Calculations on a (110)-oriented surface of Mn2CaSr3O8 in P4mm (top layer half a plane of O, then Sr3CaMn2O4, from the bulk band edges) with r2SCAN+U yield a surface ionization potential (IP) of 5.89 eV.

Calculations on anatase-type tin(IV) oxide with TASK yield a calculated Eg^dir − Eg (TASK) of 0.43 eV.

Calculations on Au7Pd2 in P-31m with DFT (r2SCAN) yield a cell volume per atom of 16.9 Å³/atom.

Calculations on Ga4RhNi3 in R3 with DFT (r2SCAN) yield a ⟨V_Bader⟩(Ni) of 12.4 Å3, a ⟨V_Bader⟩(Rh) of 16.6 Å3 and a ⟨V_Bader⟩(Ga) of 12.1 Å3.

Calculations on Cd2SnS2Se in I4mm with DFT (LDA) yield a DOS within ~0.2 eV of EF of 0.173 states/eV per atom.

Calculations on NiNdP in P6_3/mmc with DFT (r2SCAN) yield a ρa(300 K) of 38 micro-ohm cm and a resistivity parallel to c at 300 K of 110 micro-ohm cm.

With DFT (r2SCAN), we obtain for LiNbO3-type zinc metatitanate in R3c a spontaneous polarisation of 95.1 μC cm⁻², an upper bound on the polarization switching barrier of 32.0 meV atom⁻¹, an upper limit on the depth of the polar energy well of 32.0 meV atom⁻¹, an upper limit on the intrinsic ferroelectric switching field Esw of 8.2 MV/cm and an energy difference ΔE (non-polar reference minus polar structure) of 32.0 meV atom⁻¹.

Calculations on AlGaAgMg2 in P2_1/m with DFT (r2SCAN) yield a silver electric field gradient (Vzz) of 9.05 ×10²¹ V/m², a ηQ(Ag) of 0.47, a gallium electric field gradient (Vzz) of 6.57 ×10²¹ V/m², a ηQ(Ga) of 0.23, a size of the Ga NMR quadrupolar coupling CQ of 27.2 MHz and a maximum gallium nuclear quadrupole resonance (NQR) frequency of 13.7 MHz.

Calculations on C6H13N3O9S2 in P-1 with r2SCAN+rVV10 yield a ΔEf of -0.72 eV/atom.

With r2SCAN + SOC, we obtain for hole carriers in GaLaBaS4 in P2_1/m a thermoelectric power at 900 K and a carrier density of 1e+18 cm⁻³ of 666 μV/K, a thermoelectric power at 900 K and a carrier density of 1e+19 cm⁻³ of 467 μV/K, a thermoelectric power at 900 K and a carrier density of 1e+20 cm⁻³ of 271 μV/K and a thermoelectric power at 900 K and a carrier density of 1e+21 cm⁻³ of 91 μV/K.

With DFT (r2SCAN), we obtain for Ag2Y2Sr in P4/mbm a strontium electric field gradient (Vzz) of 5.87 ×10²¹ V/m², a ηQ(Sr) of 0.00, a size of the Sr NMR quadrupolar coupling CQ of 43.3 MHz, a maximum strontium nuclear quadrupole resonance (NQR) frequency of 7.22 MHz, an yttrium electric field gradient (Vzz) of 6.38 ×10²¹ V/m² and a ηQ(Y) of 0.28.

With hybrid DFT (HSE06), we obtain for a (010)-oriented surface of NiPt5 in Cmmm (17.4 Å slab) a calculated band gap Eg of 0.00 eV.

Calculations on GaIn4As5 in Imm2 (uniaxially strained by -2% along [100]) with DFT (r2SCAN) yield a maximum distance from As to its first-shell neighbors of 2.648 angstrom and an average lateral strain of 0.517 %.

Calculations on a (110)-oriented surface of Zn2CdMgTe4 in I-42m (top layer Zn2Te2, then MgCdTe2 and, on the other side, top layer MgCdTe2, then Zn2Te2) with r2SCAN+rVV10 yield an avg. surface energy γs of 0.42 J/m^2 and an average of the principal surface stresses (mean of both faces, tension positive) of 0.3 N/m.

With DFT (r2SCAN), we obtain for SrCdS2O8 in P-3 a strontium electric field gradient (Vzz) of -3.32 ×10²¹ V/m², a ηQ(Sr) of 0.00, a size of the Sr NMR quadrupolar coupling CQ of 24.5 MHz, a maximum strontium nuclear quadrupole resonance (NQR) frequency of 4.08 MHz, a cadmium electric field gradient (Vzz) of -6.19 ×10²¹ V/m² and a ηQ(Cd) of 0.00.

Calculations on Sc5Te6 in P-3m1 with r2SCAN+rVV10 yield a minimum Sc–Te interatomic distance of 2.91 angstrom.